Calculations on MgMnRhPt (F-43m, No. 216) with r2SCAN yield a Mn magnetic moment of 3.98 μ_B, a Rh magnetic moment of 0.44 μ_B and a Pt magnetic moment of 0.26 μ_B.
Calculations on Ba<sub>7</sub>CoV<sub>6</sub>O<sub>21</sub>Cl<sub>4</sub> (Cmcm, No. 63) with r²SCAN+U yield a Co magnetic moment of 2.62 μ_B.
Calculations on Cs<sub>2</sub>PuO<sub>2</sub>Br<sub>4</sub> (P2<sub>1</sub>/c, No. 14) with r²SCAN+rVV10 yield a Pu magnetic moment of 1.64 μ_B and an O magnetic moment of -0.10 μ_B.
With r2SCAN, we obtain for V<sub>4</sub>SbSe<sub>8</sub> (I-4m2, No. 119) a V magnetic moment of 1.83 μ_B and a Sb magnetic moment of 0.04 μ_B.
Calculations on LiPbNp<sub>2</sub>O<sub>8</sub> (C2/m, No. 12) with r2SCAN yield a Np magnetic moment of 0.47 μ_B.
With r²SCAN+rVV10, we obtain for EuBr<sub>2</sub>F (P6<sub>3</sub>/mmc, No. 194) a Eu magnetic moment of 6.11 μ_B and a Br magnetic moment of -0.12 μ_B.
Calculations on Fe6Pd5Au (Immm) with r2SCAN yield an Au magnetic moment of 0.13 μ_B.
Calculations on KPuSnTe<sub>3</sub> (P2<sub>1</sub>/m, No. 11) with r²SCAN+rVV10 yield a Pu magnetic moment of 4.96 μ_B.
Calculations on Fe<sub>3</sub>NiPt<sub>2</sub> (C2/m, No. 12) with r2SCAN yield a Ni magnetic moment of 0.85 μ_B and a Pt magnetic moment of 0.35 μ_B.
Calculations on Pu2O2Cl5 (Cmmm) with r²SCAN+U yield a Pu magnetic moment of 3.17 μ_B and an O magnetic moment of -0.22 μ_B.
With r2SCAN, we obtain for MnPd<sub>6</sub>In<sub>5</sub> (Cmmm, No. 65) a Mn magnetic moment of 4.27 μ_B.
Calculations on Ba<sub>2</sub>CePaO<sub>6</sub> (Fm-3m, No. 225) with r2SCAN yield a Ce magnetic moment of 0.88 μ_B.